Compound	Space group	System	Method	Result
forsterite (Mg$_2$SiO$_4$)	Pnma, no. 62	antisite oxygen on the magnesium sublattice	r2SCAN, against HSE06's band edges	donor ionization energy 5.46 eV; energy of the defect's acceptor level (E$_{VBM}$ = 0) 1.81 eV; deepest defect level measured from the nearest band edge 3.11 eV
Be$_3$WN$_4$	Pmn2$_1$, no. 31	aluminum replacing beryllium	r2SCAN, against HSE06's band edges	donor ionization energy 0.43 eV; deepest defect level measured from the nearest band edge 0.43 eV